Calculations on K₂Bi(CO₃)(PO₄) (No. 11) with DFT (r2SCAN) yield a magnitude of CQ(Bi) of 253 MHz, a highest ν_NQR(Bi) of 41.1 MHz, a C-site Vzz of 3.89 ×10²¹ V/m², a η of the EFG at C of 0.50, a P-site Vzz of -2.21 ×10²¹ V/m² and a η of the EFG at P of 0.59.
Calculations on lanthanum iridium aluminum silicide (La₂Ir₃AlSi₄) (No. 115) with DFT (r2SCAN) yield a magnitude of CQ(Al) of 5.50 MHz and a highest ν_NQR(Al) of 1.65 MHz.
Calculations on lithium calcium manganese hydride (LiCaMnH₈) (No. 82) with DFT (r2SCAN) yield a magnitude of CQ(Ca) of 1.27 MHz, a highest ν_NQR(Ca) of 0.272 MHz, a Mn-site Vzz of 7.15 ×10²¹ V/m², a η of the EFG at Mn of 0.00, a magnitude of CQ(Mn) of 57.1 MHz and a highest ν_NQR(Mn) of 17.1 MHz.
With r2SCAN+rVV10, we obtain for ZnGaAlTe₃Se (No. 1) a magnitude of CQ(Ga) of 2.28 MHz, a highest ν_NQR(Ga) of 1.23 MHz, an Al-site Vzz of -0.29 ×10²¹ V/m², a η of the EFG at Al of 0.58, a magnitude of CQ(Al) of 1.02 MHz and a highest ν_NQR(Al) of 0.288 MHz.
With r2SCAN+U, we obtain for BaCrF4 (I4/mcm) a magnitude of CQ(Cr) of 8.15 MHz, a highest ν_NQR(Cr) of 4.12 MHz, a F-site Vzz of 5.54 ×10²¹ V/m² and a η of the EFG at F of 0.35.
With DFT (r2SCAN), we obtain for yttrium indium nitride (Y₂InN) (No. 63) a magnitude of CQ(N) of 0.477 MHz and a highest ν_NQR(N) of 0.372 MHz.
Calculations on CuIBr3 (P-1) with r2SCAN+rVV10 yield a magnitude of CQ(I) of 2353 MHz and a highest ν_NQR(I) of 686 MHz.
Calculations on the Ta-Ni-Cu compound TaNi₆Cu (No. 187) with DFT (r2SCAN) yield a magnitude of CQ(Cu) of 6.08 MHz and a highest ν_NQR(Cu) of 3.04 MHz.